Calculated properties

Crystal, Space group, Theory, Result
monoclinic NbTi2C2, C2/c, r2SCAN meta-GGA, absorptive part of the interband relative permittivity at 3 eV 13; absorptive part of the interband relative permittivity at 5 eV 11
Ti6Ni5Ru, C2/m, r2SCAN meta-GGA, atomic volume 13.6 Å³/atom
rhombohedral OsAgCa2O6, R3, r2SCAN meta-GGA, Drude plasma frequency 0.52 eV; rms Fermi velocity ⟨v_F²⟩^(1/2) 0.66 ×10⁵ m/s; figure of merit ρ_0λ 131 ×10⁻¹⁶ Ω m²; min. plasma freq. 0.47 eV; plasma frequency along the direction where it is highest 0.60 eV; ρ × λ (best axis) 108 ×10⁻¹⁶ Ω m²
tetragonal InAgGeSe4, I-4, strained cells' stresses (r2SCAN+rVV10), longitudinal elastic modulus (AMSET input) 62 GPa